DFT results

With a learned potential, Reuss's bound at 300 K, on a structure that the potential relaxed and DFT didn't, we obtain for NiEr2Ge6 in No. 38 a Reuss-averaged bulk modulus BR at 300 K (ML potential) of 87.7 GPa.

With a learned potential, Reuss's bound at 300 K, on a structure that the potential relaxed and DFT didn't, we obtain for Lu3Nb2C5 in R-3m a Reuss-averaged bulk modulus BR at 300 K (ML potential) of 202.3 GPa.

Calculations on CoMoB4 in No. 187 with a learned potential, Reuss's bound at 300 K, on a structure that the potential relaxed and DFT didn't yield a Reuss-averaged bulk modulus BR at 300 K (ML potential) of 257.1 GPa.

With PET-OMAD, Reuss's bound at 300 K, on a structure that the potential relaxed and DFT didn't, we obtain for In3HgSb3Te in No. 160 a Reuss-averaged bulk modulus BR at 300 K (ML potential) of 41.9 GPa.

With a learned potential, Reuss's bound at 300 K, on a structure that the potential relaxed and DFT didn't, we obtain for Nd3Eu3B5O15 in P63mc a Reuss-averaged bulk modulus BR at 300 K (ML potential) of 96 GPa.

Calculations on PbIrNb in No. 216 with PET-OMAD, Reuss's bound at 300 K (on a structure that the potential relaxed and DFT didn't) yield a Reuss-averaged bulk modulus BR at 300 K (ML potential) of 164 GPa.

With a learned potential, Reuss's bound at 300 K, on a structure that the potential relaxed and DFT didn't, we obtain for Rh5Cd2ZnB2 in P4/mbm a Reuss-averaged bulk modulus BR at 300 K (ML potential) of 184.9 GPa.

Calculations on NiCoAs2 in No. 58 with a learned potential, Reuss's bound at 300 K, on a structure that the potential relaxed and DFT didn't yield a Reuss-averaged bulk modulus BR at 300 K (ML potential) of 150.9 GPa.